DFT results

Formula, Space group, Theory, Result
Ca2Al2O5, "Ima2, No. 46", DFT (PBE), volume of the conventional unit cell 417.6 Å³; number of atoms in the cell 36; volume per atom 11.60 Å³
Pb2Ti2O5, "P4/mmm, No. 123", DFT (PBEsol), unit cell volume (Z = 1) 122.5 Å³
K2Zn3Se4, "Ibam, No. 72", r²SCAN+rVV10, unit cell volume 903.6 Å³; number of atoms in the cell 36; volume per atom 25.10 Å³
MgOsIr2, Imm2, r2SCAN meta-GGA, cell volume V (Z = 2) 115.3 Å³
NaCrTcO4, "Cm, No. 8", r²SCAN+U, unit cell volume 340.2 Å³; number of formula units Z 4
Rb2Ga2O(AsO4)2, P-1, r2SCAN meta-GGA, unit cell volume (15 atoms) 250.8 Å³
Ag2PbO2, C2/c, DFT (PBE), unit-cell volume 373.5 Å³; number of atoms in the cell 20
Ba2Hg, "I4/mmm, No. 139", r2SCAN meta-GGA, cell volume V (6 atoms) 274.3 Å³
In, "Pm-3n, No. 223", r²SCAN+rVV10, cell volume 210.9 Å³; number of atoms in the cell 8
Pt6TaGeSi, P-6, PW91, cell volume (9 atoms) 146.3 Å³
CaScCo2Pb2, "P-3m1, No. 164", r²SCAN+rVV10, conventional cell volume (Z = 1) 123.7 Å³
K2Na2SiGeAs4, "C2, No. 5", DFT (PBE), unit cell volume 572.0 Å³; number of formula units Z 2; volume per atom 28.60 Å³